Crystal	Space group	Theory	Minimum Grüneisen parameter of zone-center modes above 50 cm⁻¹	Mode Grüneisen parameter of the highest-frequency zone-center phonon	Pressure coefficient of the highest-frequency Raman mode [cm⁻¹ per GPa]	Pressure coefficient of the highest zone-center phonon frequency [cm⁻¹ per GPa]	Highest Γ-point phonon frequency without LO–TO splitting [cm^-1]	Bulk modulus from hydrostatic compression [GPa]
SbSiTe3	R-3	r2SCAN+rVV10	0.07	0.15	3.38	3.38	498	22